First-principles data

ZnGeAsP [R3m] / DFT-r2SCAN / Ge quadrupolar coupling constant C$_{Q}$ (absolute value): 39.4 MHz / highest nuclear quadrupole resonance frequency of germanium: 6.56 MHz / main component V$_{zz}$ of the EFG tensor at As: -13.4 ×10²¹ V/m² / η of the EFG at As: 0.00 / As quadrupolar coupling constant C$_{Q}$ (absolute value): 101 MHz / highest nuclear quadrupole resonance frequency of arsenic: 50.6 MHz
Cs$_{2}$Pb$_{2}$Te$_{3}$(111) [C2/c] / r2SCAN+rVV10 / γ$_{surf}$: 0.28 J m⁻²
rhombohedral MoS$_{2}$, point defect $\mathrm{Ta_{Mo}}$, in the growth that favours it most / r2SCAN+rVV10 with HSE06 band edges / formation energy with the Fermi level at midgap: -0.46 eV
Ti(10$\bar{1}$0)/BaS(100) stack / r2SCAN+rVV10 / shortest interatomic distance across the interface: 2.44 Å / dipole-induced potential shift at the interface: 1.86 eV
Sr$_{6}$NiRu$_{2}$O$_{12}$ [C2/m] / r2SCAN+U shifted to the HSE06 gap / theoretical blueshift of the absorption onset from the bandgap: 0.06 eV / photon energy at which the direct absorption coefficient reaches 10 μm⁻¹: 2.61 eV / optical absorption coefficient for vertical transitions at a wavelength of 589 nm: 0.00 per μm / ideal solar conversion efficiency of a 0.5 micron thick PV cell without phonon-assisted absorption: 16.1 %
Bi$_{2}$O$_{2}$(SO$_{3}$) [P1] / DFT-r2SCAN / electron DOS mass m$_{de}$: 1.7 m_0 / electron effective density of states (Nc) at 300 K: 5.6e+19 per cm³ / energy of the next conduction band above the lowest one: 0.60 eV / hole mass: 1.0 m_0 / m$_{h}$* (DOS): 1.2 m_0 / N$_{V}$ (300 K): 3.4e+19 per cm³
Se [C2/m] / r2SCAN+rVV10 / Bader volume averaged over Se sites: 25.5 Å^3
Ir$_{2}$BiO$_{6}$(11$\bar{2}$0) [P$\bar{3}$1m], 5.3 Å film / DFT-r2SCAN (remark: not the ground state) / DOS near E$_{F}$ (about ±0.2 eV): 0.482 states/eV per atom / electron spin polarization in an energy window around E$_{F}$: -52.74 % / highest spin moment of any atom: 0.259 μ_B
9R-BaRuO$_{3}$ [R$\bar{3}$m] / optB86b-vdW / unit-cell parameter a: 5.729 Å / c-axis lattice parameter: 21.629 Å [measured: a = 5.747, c = 21.602 Å (9R)]
C$_{14}$H$_{14}$AgClN$_{4}$O$_{6}$ [C2/c] / DFT-HSE06 / theoretical E$_{g}$ (direct): 3.61 eV / theoretical band gap including spin-orbit coupling: 3.59 eV
Ge$_{2}$Te$_{3}$ [P1] / SevenNet-l3i5 (machine-learned potential) / formation energy per atom: 0.02 eV atom⁻¹
RbHgBr$_{3}$(001) [C2/m], 5.1 Å film / DFT (LDA) / surface electron affinity: 3.62 eV